At the r²SCAN level, Ag7SeS2F2 (Imm2, no. 44) shows a states at the Fermi level of 0.27 per eV per atom. According to r²SCAN+U, Cr3(PO4)2 (P21/c) (at 300 K) has a lattice thermal conductivity of 6.3 W/(m K), an isotopically pure lattice thermal conductivity of 6.3 W/(m K), a lattice thermal conductivity in 100 nm grains of 4.4 W/(m K), a lattice thermal diffusivity of 2.7 mm²/s, an isochoric heat capacity of 2.36 MJ/(m³ K) and a heat capacity weighted anharmonic linewidth percent of frequency of 1.5. At the r²SCAN level, RuO2F (Pnna, no. 52) (at T = 600 K) shows a frequency below which heat is carried in 100 nm grains (50%) of 68 cm-1 and a frequency below which heat is carried in 100 nm grains (90%) of 267 cm-1. According to r²SCAN+U, Rb2LiFeF6 (Fm-3m) has a bulk over shear modulus of 2.21, a longitudinal sound speed of 4.37 km/s, a transverse sound speed of 2.32 km/s, a mean sound speed of 2.59 km/s, a Debye temperature of 322 K and a minimum lattice thermal conductivity of 0.87 W/(m K). At the r²SCAN level, Rb2KCaF5 (P4/mmm, no. 123) shows an electron effective mass of 0.60 electron masses. According to HSE06 with spin–orbit coupling, positive charge carriers (holes) in AgAuF6 (R-3, no. 148) has a Seebeck coefficient at 900 K (doping 1e+18 per cm³) of 779 μV/K, a Seebeck coefficient at 900 K (doping 1e+19 per cm³) of 614 μV/K, a Seebeck coefficient at 900 K (doping 1e+20 per cm³) of 416 μV/K and a Seebeck coefficient at 900 K (doping 1e+21 per cm³) of 218 μV/K. According to HSE, LaTaO4 (P2/c, no. 13) has a computed least direct gap of 5.83 eV, a density of 7.72 g/cm³ and an energy above competing phases of -53 meV/atom. According to r²SCAN, UNF (P4/nmm) has a mean Bader basin volume (U) of 17.7 Å³, a mean Bader basin volume (N) of 13.4 Å³ and a mean Bader basin volume (F) of 13.0 Å³.